DFT results

compound & space group & system & functional & remark & result & measured \\
\hline
GaGeO3 & #162 & - & DFT (r2SCAN) & - & density 5.05 g/cm³; energy above competing phases 46 meV/atom; cohesive energy 4.82 eV/atom & - \\
Rh6Sn5B2 & #189 & - & HSE06 + spin-orbit coupling & - & undoped conductivity over relaxation time (a, 300 K) 250 ×10¹⁸ per Ω m s; undoped conductivity over relaxation time (a, 600 K) 250 ×10¹⁸ per Ω m s; undoped conductivity over relaxation time (a, 900 K) 260 ×10¹⁸ per Ω m s; undoped conductivity over relaxation time (c, 300 K) 300 ×10¹⁸ per Ω m s; undoped conductivity over relaxation time (c, 600 K) 310 ×10¹⁸ per Ω m s; undoped conductivity over relaxation time (c, 900 K) 310 ×10¹⁸ per Ω m s & - \\
MgCdSn2P4 & I-4 & - & r2SCAN+rVV10 & - & energy above hull 0.0 meV/atom; cohesive energy 3.32 eV/atom; density 4.14 g/cm³; formation energy with spin-orbit coupling -0.283 eV/atom & - \\
NbO2 & #2 & - & DFT (r2SCAN) & - & colour CIELAB (L*) 58; colour CIELAB (a*) -6; colour CIELAB (b*) 14; colour CIELAB (C*) 15 & - \\
monoclinic YNbO4(22-1)/enargite-type Cu3PSe4(010) heterojunction & - & - & r2SCAN+rVV10 with HSE06 band edges & - & valence offset (film less substrate) -3.09 eV; conduction offset (film less substrate) 1.02 eV & - \\
orthorhombic SrGa2Te4(010)/trigonal BaMg2P2(0001) heterojunction & - & - & r2SCAN+rVV10 with HSE06 band edges & - & valence offset (film less substrate) 0.16 eV; conduction offset (film less substrate) -0.75 eV & - \\
CsLuSTe & #160 & - & DFT (PBEsol) & - & hole mass (harmonic mean over directions) 0.339 m_e; shear modulus (Hill average) 23.47 GPa; Young's modulus (Hill average) 58.44 GPa; elastic constant C11 68.86 GPa; elastic constant C12 18.88 GPa & - \\
ZrPtIn & #190 & - & DFT (r2SCAN) & - & bulk modulus 152 GPa & - \\
SrZn(SeO4)2 & #148 & at 300 K & DFT (r2SCAN) & - & frequency below which heat is carried (50%) 53 cm-1; frequency below which heat is carried (90%) 201 cm-1 & - \\
LiSmGe2 & Pnma & - & DFT (r2SCAN) & metallic, and in good metals electrons carry most of the heat & bulk over shear modulus 1.39; longitudinal sound speed 4.45 km/s; transverse sound speed 2.69 km/s; mean sound speed 2.98 km/s; Debye temperature 326 K; minimum lattice thermal conductivity 0.74 W/(m K) & - \\
stannite Cu2HgGeS4 & - & +2.25% shear strain between [001] and [110] & HSE12s+SOC & - & calculated band gap 1.4 eV & unstrained Cu2HgGeS4 (high-temperature orthorhombic, Pmn21): band gap = 1.6 eV \\
Hf3N4 & #12 & -2.25% biaxial strain in the (001) plane, other dimensions held & DFT (r2SCAN) & without LO-TO splitting & highest zone-center phonon 802 cm-1 & - \\
CaMg5Sb4 & #164 & - & r2SCAN+rVV10 & - & bulk modulus 46 GPa & - \\
HfAu2Mg & #123 & - & DFT (PBEsol) & - & lowest optical phonon at the zone centre (negative if imaginary) 69.01 cm⁻¹ & - \\
AlSeCl & #156 & - & PET-OMAD-S+D3(BJ) (machine-learned potential) & - & volume 24 Å³/atom & - \\
Y3MgAl8 & P3m1 & - & DFT (r2SCAN) & - & permittivity at 633 nm (ε1) -0.71; permittivity at 633 nm (ε2) 29 & - \\
TiVN2 & #123 & dilute limit of Pd doping & DFT (r2SCAN) & it replaces V; with a chemical potential of -1.68 eV for the replaced atom & heat of solution from its element 3.37 eV & - \\
TaI2Cl2 & #71 & vacant Cl site (Va_{Cl}) & DD-RSH-CAM & - & transition level above valence band (+1/0) 1.69 eV; transition level below conduction band (+1/0) 0.93 eV & - \\
Ag2NpI8 & #12 & Mössbauer hyperfine parameters of 237Np & r2SCAN+rVV10 & - & isomer shift against NpAl2 (Np) 4 mm/s & - \\
Li2Mn(AsO4)(CO3) & #11 & - & r2SCAN+U & - & quadrupole coupling size (Mn) 19.7 MHz; highest NQR line (Mn) 5.86 MHz; field gradient Vzz (C) 3.12 ×10²¹ V/m²; field gradient's asymmetry (C) 0.43; field gradient Vzz (As) 2.46 ×10²¹ V/m²; field gradient's asymmetry (As) 0.80 & - \\
Mg4Au4Cd3Ga & #215 & - & MACE-MPA-0 (machine-learned potential) & - & lowest optical phonon at the zone centre (negative if imaginary) 51.29 cm⁻¹ & - \\
PdCu4Ga & #216 & - & rMS-RPBEl & - & density of states within about 0.2 eV of the Fermi level 0.343 states/eV per atom & - \\
CuAlOSe & #129 & - & DFT (r2SCAN) & - & states at the Fermi level per eV per atom of its element (Cu 3d) 0.17; states at the Fermi level per eV per atom of its element (Al 3p) 0.12; states at the Fermi level per eV per atom of its element (O 2p) 0.010; states at the Fermi level per eV per atom of its element (Se 4p) 0.48 & - \\
In2Al4N3Sb3 & Cm & on the lattice of In2Al4N3As3 & DFT (PBEsol) & - & density of states within about 0.4 eV of the Fermi level 0.223 states/eV per atom & - \\